* Ag2MgSnSTe3 (space group Cc): GGA-PBEsol unit cell volume 956.5 Å³, number of formula units Z 4
* Sc4Ag2ZnIn (space group R-3m): r²SCAN unit cell volume (hexagonal axes, 24 atoms) 486.2 Å³, volume per atom 20.26 Å³
* GeSb2Te4 (space group R-3m): GGA-PBEsol unit cell volume (hexagonal axes) 606.4 Å³, number of formula units Z 3
* HfMoTi2Si4 (space group Pm): r2SCAN+SOC unit cell volume 120.4 Å³, number of atoms in the cell 8
* Pd: revTPSS unit cell volume (4 atoms) 58.37 Å³, volume per atom 14.59 Å³
* ZrSi3 (space group Pmma): r²SCAN unit cell volume 845.3 Å³, number of atoms in the cell 48
* BaMgAg2 (space group R-3m): MACE-MPA-0 (machine-learned potential) unit cell volume (hexagonal axes) 355.2 Å³, number of formula units Z 3, volume per atom 29.60 Å³
* Pd6Ge2Si (space group P-6): PET-OMat-S (machine-learned potential) unit cell volume (Z = 1) 136.3 Å³
* Ta2Pd2GeSi (space group Pmc21): HSEsol unit cell volume 179.4 Å³, number of atoms in the cell 12
* RuCuAl4 (space group I422): optB88-vdW unit cell volume (Z = 2) 190.0 Å³, volume per atom 15.84 Å³
* Pb7Se4Te3 (space group R3m): MACE-MPA-0 (machine-learned potential) unit cell volume (hexagonal axes) 1360 Å³, number of formula units Z 3, volume per atom 32.38 Å³
* La3RhZn3SnGe (space group P-6): r²SCAN unit cell volume 207.1 Å³, number of formula units Z 1
* WMn2Si (space group Cmmm): BEEF-vdW unit cell volume 97.82 Å³, number of atoms in the cell 8, volume per atom 12.23 Å³
* YbCdSn (space group P-62m): r²SCAN unit cell volume (9 atoms) 231.4 Å³
* quartz (SiO2) (space group P3121): MACE-MPA-0+D3(BJ) (machine-learned potential) unit cell volume (Z = 3) 113.8 Å³
* NiPdIn4 (space group P4/mmm): HSE12s+SOC unit cell volume 123.4 Å³, number of formula units Z 1, volume per atom 20.56 Å³
* CaSi2O5 (space group Cmcm): MACE-MPA-0+D3(BJ) (machine-learned potential) unit cell volume (32 atoms) 405.4 Å³
* Lu4Pt4AlGa (space group C2/m): HSE unit cell volume (20 atoms) 399.3 Å³
* NiCuSn2 (space group P-3m1): MACE-MPA-0 (machine-learned potential) unit cell volume (4 atoms) 73.50 Å³
* GaAl2B2As5 (space group R3m): r2SCAN+D3(BJ) unit cell volume (hexagonal axes) 567.1 Å³, number of formula units Z 3
* wurtzite HgSe (space group P63mc): GGA-PBEsol unit cell volume (4 atoms) 115.5 Å³
* CsRb2I3 (space group P-3m1): r²SCAN unit cell volume (6 atoms) 320.0 Å³, volume per atom 53.33 Å³
* LuSc3In2N6 (space group P3m1): PET-OMat-S (machine-learned potential) unit cell volume (Z = 1) 148.1 Å³
* SiGeO4 (space group I-4m2): rigid-ion Morse (force field) unit cell volume 226.4 Å³, number of formula units Z 2
* Cd3SbCl3 (space group Pm): r²SCAN unit cell volume (Z = 1) 233.4 Å³
* HfSnSSe3 (space group P3m1): r2SCAN+D3(BJ) unit cell volume (6 atoms) 149.0 Å³
* La2Yb2Te5 (space group P-4m2): r2SCAN+rVV10 unit cell volume 302.1 Å³, number of formula units Z 1, volume per atom 33.57 Å³
* Na3PS4 (space group Pmn21): r²SCAN unit cell volume 409.6 Å³, number of atoms in the cell 16
* Hf2ZrNbS8 (space group Pm): r2SCAN+D3(BJ) unit cell volume 258.9 Å³, number of atoms in the cell 12
* Cs2AgPBr6 (space group Fm-3m): HSE unit cell volume (Z = 4) 1294 Å³
* C6H8AgN3O2 (space group P21): r2SCAN+rVV10 unit cell volume (Z = 2) 365.2 Å³
* cubic double perovskite Sr2MnTeO6: BEEF-vdW (remark: not the ground state) unit cell volume (Z = 4) 543.0 Å³